r2SCAN run on copper gold oxide (Cu5Au4O11) (C2, no. 5) (remark: the magnetic order is undecided) finished: total magnetic moment per formula unit = 0.00 μB
r²SCAN+rVV10 run on B2O3 (Cm) finished: total magnetic moment per formula unit = 0.00 μB